[r2SCAN meta-GGA] orthorhombic La-Zn-Ga compound La₆ZnGa₅ in Immm, orthorhombic: unit cell volume = 644.6 Å³, number of formula units Z = 2
[r2SCAN+rVV10] rhombohedral rubidium cerium uranium selenide Rb₄Ce₃USe₈ in R3̄m, rhombohedral: unit cell volume (hexagonal axes, Z = 3) = 1573 Å³, volume per atom = 32.77 Å³
[r2SCAN meta-GGA] tetragonal BiAsO₄ in P4/nbm, tetragonal: unit cell volume (Z = 2) = 151.3 Å³
[r2SCAN meta-GGA] monoclinic rhodium silicide RhSi in P2₁/c, monoclinic: unit cell volume (8 atoms) = 105.5 Å³